[r²SCAN] Ca1 Ga4 Ni6 (P-6m2, no. 187): unit cell volume = 149.6 Å³, number of formula units Z = 1, volume per atom = 13.60 Å³
[vdW-DF-cx] lead(II) selenide (PbSe) (P63/mmc, no. 194): unit cell volume = 118.8 Å³, number of atoms in the cell = 4
[r²SCAN] Zr3Os3SiB2 (P-62m): cell volume = 128.7 Å³, number of atoms in the cell = 9
[r²SCAN] Mo11Cr5 (Pm): volume of the unit cell (Z = 1) = 236.6 Å³
[GGA-PBEsol] H6 In1 Rb3 (Fm-3m, no. 225): conventional cell volume = 752.2 Å³, number of atoms in the cell = 40, volume per atom = 18.80 Å³
[PET-OMat-S (machine-learned potential)] Co6 Cu1 Fe5 Pt2 (P4mm, no. 99): conventional cell volume = 169.0 Å³, number of formula units Z = 1, volume per atom = 12.07 Å³
[vdW-DF2] merenskyite (palladium ditelluride): conventional cell volume = 89.70 Å³, number of formula units Z = 1
[MACE-MPA-0 (machine-learned potential)] tetragonal PTO: conventional cell volume = 72.17 Å³, number of formula units Z = 1
[GGA-PBE] Ta3MoB2 (Fmm2): cell volume V (Z = 4) = 320.4 Å³
[r²SCAN+rVV10] GdHBr (R3m): conventional cell volume (hexagonal axes) = 180.4 Å³, number of atoms in the cell = 9, volume per atom = 20.04 Å³
[HSE] As16 Ge8 Sr1 Zn7 (P-4, no. 81): unit cell volume (Z = 1) = 761.3 Å³
[vdW-DF3-opt1] Co8 Mo1 Ta2 W1 (P-4m2, no. 115): volume of the conventional unit cell (12 atoms) = 143.2 Å³, volume per atom = 11.94 Å³
[GGA-PBE] SrC2N2S2 (C2/c): conventional cell volume = 558.1 Å³, number of formula units Z = 4
[PET-OMat-S (machine-learned potential)] I6 Li1 Rb2 Sb1 (Fm-3m, no. 225): cell volume V (40 atoms) = 1743 Å³, volume per atom = 43.57 Å³
[optB88-vdW] Al6 Ir1 Ni4 Pt1 (I4mm, no. 107): unit-cell volume (Z = 2) = 309.1 Å³, volume per atom = 12.88 Å³
[GGA-PBE] Pb (Fm-3m): volume of the unit cell = 127.3 Å³, number of atoms in the cell = 4